DFT results

r2SCAN+rVV10 gives C10H8Br2CdCl2N2 (#14) a magnitude of e²qQ/h at the Cl site of 70.6 MHz and a Cl NQR frequency ν_NQR (highest line) of 35.4 MHz.
r2SCAN gives BiScO3 (R-3) a magnitude of e²qQ/h at the Sc site of 4.93 MHz, a Sc NQR frequency ν_NQR (highest line) of 1.06 MHz, a zz component of the O electric-field-gradient tensor in its principal axis system of -3.31 ×10²¹ V/m², a quadrupole asymmetry parameter for oxygen of 0.94, a magnitude of e²qQ/h at the O site of 2.05 MHz and an O NQR frequency ν_NQR (highest line) of 0.548 MHz.
r2SCAN gives LaIrCuZn (#160) a magnitude of e²qQ/h at the Cu site of 32.7 MHz, a Cu NQR frequency ν_NQR (highest line) of 16.3 MHz, a zz component of the Zn electric-field-gradient tensor in its principal axis system of 9.23 ×10²¹ V/m², a quadrupole asymmetry parameter for zinc of 0.00, a magnitude of e²qQ/h at the Zn site of 27.2 MHz and a Zn NQR frequency ν_NQR (highest line) of 8.17 MHz.
r2SCAN gives Ti4SnC2As (P-6m2) a magnitude of e²qQ/h at the As site of 70.2 MHz and an As NQR frequency ν_NQR (highest line) of 35.1 MHz.
r2SCAN gives Ce3AlVS7 (#173) a magnitude of e²qQ/h at the V site of 0.772 MHz and a V NQR frequency ν_NQR (highest line) of 0.165 MHz.
r2SCAN gives SrHfNi10 (#47) a magnitude of e²qQ/h at the Hf site of 1969 MHz and a Hf NQR frequency ν_NQR (highest line) of 420 MHz.
r2SCAN gives Sc4Mg3In (#139) a magnitude of e²qQ/h at the In site of 27.2 MHz and an In NQR frequency ν_NQR (highest line) of 4.53 MHz.
r2SCAN gives ZnBeSe2 (#115) a magnitude of e²qQ/h at the Be site of 0.121 MHz, a Be NQR frequency ν_NQR (highest line) of 0.060 MHz, a zz component of the Se electric-field-gradient tensor in its principal axis system of -2.14 ×10²¹ V/m² and a quadrupole asymmetry parameter for selenium of 0.08.
r2SCAN gives HfNb2C2 (Immm) a magnitude of e²qQ/h at the Nb site of 88.2 MHz, a Nb NQR frequency ν_NQR (highest line) of 14.5 MHz, a zz component of the C electric-field-gradient tensor in its principal axis system of -0.56 ×10²¹ V/m² and a quadrupole asymmetry parameter for carbon of 0.02.
r2SCAN+U predicts that BaZnMoF7 (#14) has a magnitude of e²qQ/h at the Zn site of 11.9 MHz, a Zn NQR frequency ν_NQR (highest line) of 3.50 MHz, a zz component of the Mo electric-field-gradient tensor in its principal axis system of -1.82 ×10²¹ V/m², a quadrupole asymmetry parameter for molybdenum of 0.49, a magnitude of e²qQ/h at the Mo site of 0.968 MHz and a Mo NQR frequency ν_NQR (highest line) of 0.278 MHz.
r2SCAN gives SrCa2Mg (P4/mmm) a magnitude of e²qQ/h at the Ca site of 0.045 MHz, a Ca NQR frequency ν_NQR (highest line) of 0.010 MHz, a zz component of the Mg electric-field-gradient tensor in its principal axis system of 0.19 ×10²¹ V/m², a quadrupole asymmetry parameter for magnesium of 0.00, a magnitude of e²qQ/h at the Mg site of 0.914 MHz and a Mg NQR frequency ν_NQR (highest line) of 0.274 MHz.
r2SCAN predicts that Hf2Rh5GaB2 (P4/mbm) has a magnitude of e²qQ/h at the Ga site of 7.95 MHz, a Ga NQR frequency ν_NQR (highest line) of 3.97 MHz, a zz component of the B electric-field-gradient tensor in its principal axis system of -0.43 ×10²¹ V/m², a quadrupole asymmetry parameter for boron of 0.20, a magnitude of e²qQ/h at the B site of 0.418 MHz and a B NQR frequency ν_NQR (highest line) of 0.210 MHz.
r2SCAN predicts that BaCa2V2O8 (R-3) has a magnitude of e²qQ/h at the Ca site of 0.048 MHz, a Ca NQR frequency ν_NQR (highest line) of 0.010 MHz, a zz component of the V electric-field-gradient tensor in its principal axis system of -0.54 ×10²¹ V/m², a quadrupole asymmetry parameter for vanadium of 0.00, a magnitude of e²qQ/h at the V site of 0.673 MHz and a V NQR frequency ν_NQR (highest line) of 0.144 MHz.
r2SCAN predicts that KAl(CO3)(OH)2 (Cmcm) has a magnitude of e²qQ/h at the Al site of 4.05 MHz, an Al NQR frequency ν_NQR (highest line) of 1.15 MHz, a zz component of the H electric-field-gradient tensor in its principal axis system of 3.73 ×10²¹ V/m², a quadrupole asymmetry parameter for hydrogen of 0.04, a magnitude of e²qQ/h at the H site of 0.258 MHz and a H NQR frequency ν_NQR (highest line) of 0.196 MHz.
r2SCAN gives ScTiCu4ZnAl (#123) a magnitude of e²qQ/h at the Ti site of 1.83 MHz, a Ti NQR frequency ν_NQR (highest line) of 0.392 MHz, a zz component of the Cu electric-field-gradient tensor in its principal axis system of 0.37 ×10²¹ V/m², a quadrupole asymmetry parameter for copper of 0.52, a magnitude of e²qQ/h at the Cu site of 1.97 MHz and a Cu NQR frequency ν_NQR (highest line) of 1.03 MHz.
r2SCAN+rVV10 gives CuHg2GaTe4 (I-4) a magnitude of e²qQ/h at the Ga site of 2.17 MHz, a Ga NQR frequency ν_NQR (highest line) of 1.09 MHz, a zz component of the Te electric-field-gradient tensor in its principal axis system of -17.3 ×10²¹ V/m² and a quadrupole asymmetry parameter for tellurium of 0.97.
r2SCAN+rVV10 gives VS2 (#42) a magnitude of e²qQ/h at the S site of 8.76 MHz and a S NQR frequency ν_NQR (highest line) of 4.38 MHz.
r2SCAN+rVV10 predicts that Cs2Cu2AuBr6 (#12) has a magnitude of e²qQ/h at the Cu site of 33.3 MHz and a Cu NQR frequency ν_NQR (highest line) of 17.5 MHz.
r2SCAN+rVV10 predicts that SnAtCl (#62) has a magnitude of e²qQ/h at the Cl site of 15.1 MHz and a Cl NQR frequency ν_NQR (highest line) of 7.58 MHz.
r2SCAN predicts that SrPtGa (#194) has a magnitude of e²qQ/h at the Ga site of 53.4 MHz and a Ga NQR frequency ν_NQR (highest line) of 26.7 MHz.
r2SCAN predicts that Hf2NbZn (P4/mmm) has a magnitude of e²qQ/h at the Nb site of 60.6 MHz, a Nb NQR frequency ν_NQR (highest line) of 10.1 MHz, a zz component of the Zn electric-field-gradient tensor in its principal axis system of -2.66 ×10²¹ V/m², a quadrupole asymmetry parameter for zinc of 0.00, a magnitude of e²qQ/h at the Zn site of 7.85 MHz and a Zn NQR frequency ν_NQR (highest line) of 2.36 MHz.
r2SCAN gives Sr2LaTaN4 (Pmn21) a magnitude of e²qQ/h at the La site of 36.1 MHz, a La NQR frequency ν_NQR (highest line) of 7.15 MHz, a zz component of the Ta electric-field-gradient tensor in its principal axis system of 19.4 ×10²¹ V/m², a quadrupole asymmetry parameter for tantalum of 0.39, a magnitude of e²qQ/h at the Ta site of 1486 MHz and a Ta NQR frequency ν_NQR (highest line) of 314 MHz.
r2SCAN gives Sr2Ag3ZnAl4 (#115) a magnitude of e²qQ/h at the Zn site of 3.59 MHz and a Zn NQR frequency ν_NQR (highest line) of 1.08 MHz.
r2SCAN+rVV10 predicts that C20H12MnN2O4 (#15) has a magnitude of e²qQ/h at the Mn site of 14.2 MHz and a Mn NQR frequency ν_NQR (highest line) of 4.23 MHz.